| Compound | Space group | Method | Result |
|---|---|---|---|
| Pt2Co3In3 | P-62m | r2SCAN meta-GGA | cell volume (Z = 1) 135.4 Å³ |
| BaLa2Ru6Sb6 | Fmmm | r2SCAN meta-GGA | cell volume (60 atoms) 1356 Å³; volume per atom 22.60 Å³ |